Simulation summary

V12Al3C8 in P63/mcm; r²SCAN; density ρ: 5.28 g/cm^3; energy above the convex hull of competing phases: -12 meV/atom; atomisation energy per atom: 6.19 eV atom⁻¹; total DOS at the Fermi energy: 0.45 per eV per atom
monoclinic GaTe in C2/m; HSE06 + spin-orbit coupling; σ/τ (undoped, best-conducting axis, 900 K): 0.00052 ×10¹⁸ per Ω m s; σ/τ (no doping, second principal direction, T = 900 K): 0.00047 ×10¹⁸ per Ω m s; intrinsic conductivity per relaxation time σ/τ at 900 K along the least conductive axis: 0.00018 ×10¹⁸ per Ω m s
SrNi2S4 in P21/m; r²SCAN; band-gap shift per unit pressure: 7.2 meV/GPa; calculated bandgap volume deformation potential α_V: -0.42 eV; calculated a_V (lowest direct gap): 0.20 eV; bulk modulus: 58.2 GPa
Ra3Y2Cu2PtO10 in C2/m; r2SCAN shifted to the HSE06 gap; zero-frequency electronic refractive index: 2.07; high-frequency dielectric constant ε_∞: 4.28; refractive index at 589 nm: 2.12; long-wavelength birefringence: 0.117; refractive-index anisotropy at 589 nm: 0.147; V-number: 26
CuGa8Sc2 in P4/mmm; r²SCAN; bulk modulus: 85 GPa
CaIn3Pd4Sr2 in P-4m2; r²SCAN; electron occupation of the 4d subshell per palladium atom: 9.5; DOS-weighted average of E − E_F over occupied Pd 4d states: -2.96 eV; electron occupation of the 5s subshell per indium atom: 1.4; DOS-weighted average of E − E_F over occupied In 5s states: -5.63 eV; electron occupation of the 5p subshell per indium atom: 2.4; DOS-weighted average of E − E_F over occupied In 5p states: -2.22 eV
AsNiRb in P4/nmm, double counting: fixed, bands: pbesol, kelvin: 600; PBEsol+DMFT at 600 K with a fixed double counting, paramagnetic; gap in the paramagnetic DMFT spectral function: 0.0 eV; correlation-induced mass enhancement calculated with DMFT: 1.17; Sommerfeld constant per formula unit calculated within DMFT: 6.9 mJ/(mol K²); local magnetic moment at long times in dynamical mean-field theory: 0.07 Bohr magnetons; equal-time local moment from DMFT: 1.015 Bohr magnetons
H5Na2Rh in Pnma; HSE; calculated minimum direct band gap: 4.09 eV; calculated band gap including spin-orbit coupling: 3.88 eV
CoGeMn2 in F-43m, -3% biaxial strain in the (001) plane; HISS (remark: doubtful: the run may have ended in a false, metastable or unconverged electronic or spin state); min. optical phonon freq. at Γ (imag. as negative): 102.1 cm⁻¹
BaF7Ta in P2_1/m; r²SCAN; density of states effective mass for electrons: 14 m_0; electron effective density of states (Nc) at 300 K: 1.3e+21 per cm³; energy distance from the lowest conduction band to the next: 0.00 eV; hole mass: 9.2 m_0; density of states effective mass of holes: 8.7 m_0; effective density of states in the valence band at 300 K: 6.4e+20 per cm³
N5Sc4Zr in Immm; r²SCAN; average Bader charge of Sc: 1.84 e; average Bader charge of Zr: 2.18 e; average Bader charge of N: -1.91 e
HfRhPtAu in I-4m2; r²SCAN; interband ε_2 averaged over 800–2500 nm: 25
B2BaIrRu in I-4m2; r²SCAN; heat of formation: -0.51 eV atom⁻¹
FeMn3Pt12 in P4/mmm; r²SCAN; bulk modulus: 233 GPa
P-3m1 Ta2C(01-11) on Pm-3m Ti3AlC(100); r2SCAN+rVV10; separation work: 4.26 J/m2; shortest nearest-neighbour distance across the interface: 2.17 Å; Φ(Ta2C) − Φ(Ti3AlC): 0.11 eV
ordered Ga0.5Al1.5O3 in P-1, substitutional magnesium on the gallium site (Mg_Ga); DD-RSH-CAM (remark: further charges may be stable); transition level ε(0/-) measured from the VBM: 2.56 eV; transition level ε(0/-) measured down from the CBM: 5.25 eV
KMg2N4Re in Pmn2_1; r2SCAN shifted to the HSE06 gap; energy at which direct absorption first reaches 1 per micrometre: 3.76 eV; calculated absorption threshold measured from the band-gap energy: 0.24 eV; energy at which direct absorption first reaches 10 per micrometre: 3.89 eV; direct-transition absorption coefficient α(589 nm): 0.00 per μm; photovoltaic efficiency limit of a 0.5 μm film from direct optical transitions: 0.3 %
ScSi/CdSe(000-1); r2SCAN with HSE06 band edges (remark: this method failed a lab check: a barrier's change between two contacts on one III–V crystal; this method failed a lab check: a barrier's change between two nitrides or other such compounds on Si or Ge); Schottky barrier height for electrons: -0.15 eV; Schottky barrier height for holes: 1.56 eV
Cu2HfSe3 in C2/m; r²SCAN; energy spacing of the two uppermost valence bands: 0.02 eV
AlKMgSb2 in C2/m, recoil-free γ-ray resonance absorption by antimony-121; r2SCAN+rVV10; average isomer shift relative to InSb: 0.91 mm/s
LaMg2Ni2 in I4/mmm; r²SCAN; hyperbolic bandwidth: 0.00 eV; interband ε_2 averaged over 800–2500 nm: 39
Cl2Cs in I4/mmm, -1.5% uniaxial strain along [100], other dimensions held; TPSS; calculated VBM–CBM gap: 2.55 eV
Mn4RuV5 in P4/mmm; r²SCAN; ratio of absorption cross-section to particle volume for a small sphere suspended in water at wavelengths of 400 to 700 nm: 10 μm²/μm³; ratio of absorption cross-section to particle volume for a small sphere suspended in water at wavelengths of 700 to 1350 nm: 4.8 μm²/μm³
CdO8S2Sr in P-3m1; GGA-PBEsol; volume per atom: 14.4 Å^3/atom